formula, symmetry, system, theory, result
LiGaAsI(11-20) surface, "R3m, #160", film thickness 12.4 Å, DFT-PBE, average nearest-neighbor distance ⟨d_NN⟩ 2.565 Å; slab thickness between the outermost nuclei 11.22 Å; separation of the closest pair of atoms 2.378 Å
TiW4(110) surface, "C2/m, #12", film thickness 8.4 Å, DFT-PBEsol, average nearest-neighbor distance ⟨d_NN⟩ 2.580 Å; slab thickness between the outermost nuclei 7.185 Å; separation of the closest pair of atoms 2.499 Å
bcc Fe(001) surface, -, film thickness 5.7 Å, DFT-PBE, average nearest-neighbor distance ⟨d_NN⟩ 2.436 Å; slab thickness between the outermost nuclei 4.277 Å; separation of the closest pair of atoms 2.436 Å
ordered Ti0.5Zr0.5Ni, "Fm-3m, #225", in the TiNi2Al lattice, DFT-PBEsol, average nearest-neighbor distance ⟨d_NN⟩ 2.524 Å; mean bond length between the Zr site and its 8 nearest neighbours 2.524 Å